First-principles data

Task: estimate the DFT-r2SCAN result for brownmillerite Sr2In2O5 [Ima2].
Answer: total magnetic moment 0.00 μB per formula unit

Task: estimate the rev-vdW-DF2+U result for monoclinic Fe2P2O7 [C2/m] (remark: other calculations of this phase find no net moment).
Answer: magnetic moment 8.00 μB per formula unit